- trigonal BaSi4O9 (P321, no. 150): DFT-r2SCAN atomic volume 11.7 Å3/atom